- CsInBr3 (P21/c): r2SCAN+rVV10 volume of the unit cell (20 atoms) 738.0 Å³
- beta-Nb2C (P-31m): PET-MAD-S 1.6 (machine-learned potential) unit cell volume 127.1 Å³, number of formula units Z 3, volume per atom 14.12 Å³
- CoTeO3 (Pnma, #62): DFT-HSE06 (remark: not the ground state) volume of the unit cell 242.3 Å³, number of formula units Z 4
- TiIrSi2 (P21/m, #11): DFT-PBEsol volume of the unit cell (8 atoms) 111.6 Å³